DFT results

[HSE06+D3] Te2Se (No. 160): computed band gap = 0.7 eV
[r²SCAN] PtAuPbBi (No. 156): r2SCAN square-wire resistivity ρ (w = 8 nm, T = 300 K) = 27.1 micro-ohm cm
[GGA-PBEsol] TaWC (No. 156): logarithmically averaged phonon energy ħω_log = 22.4 meV, λ × mean-squared phonon energy = 444 meV²
[GGA-PBE] PtPdTe4 (No. 10), neutral Pt(i) defect, supercell size: 24 atoms: density of states within about 0.4 eV of the Fermi energy = 0.444 states/eV per atom